Calculated properties

TmMg₃TlPb₃ (P6₃/mmc) by r2SCAN -> unit cell volume (16 atoms) 417.1 Å³